Computed values

Compound  Symmetry  Functional  Result
C₁₅H₁₃KN₂OS₂  #2  r²SCAN+rVV10  elastic constant (C11) 25.6 GPa; elastic constant (C12) 5.7 GPa; elastic constant (C13) 3.0 GPa; elastic constant (C22) 25.6 GPa; elastic constant (C23) 10.4 GPa; elastic constant (C33) 29.9 GPa
Cr₂IrB₂  #58  r²SCAN  elastic constant (C44) 168 GPa; elastic constant (C55) 164 GPa; elastic constant (C66) 164 GPa
Pd3Pt4Cu  C2/m  r²SCAN  elastic constant (C11) 297 GPa; elastic constant (C12) 199 GPa; elastic constant (C13) 167 GPa; elastic constant (C22) 282 GPa; elastic constant (C23) 211 GPa; elastic constant (C33) 305 GPa
Ba₂HfF₈  #62  r²SCAN  elastic constant (C44) 33.3 GPa; elastic constant (C55) 24.5 GPa; elastic constant (C66) 26.0 GPa